Calculated properties

Ca11Si4O18S (I4/mmm) by DFT (r2SCAN) => energy above the convex hull 21 meV atom⁻¹, cohesive energy per atom 6.06 eV per atom, crystal density 3.02 g cm⁻³ [observed: Ca11Si4O18S (jasmundite, I-4m2): density 3.01 g/cm³ (X-ray density)]
Li2CuAsO4 (Pmn21) by hybrid DFT (HSE06) => theoretical band gap 2.52 eV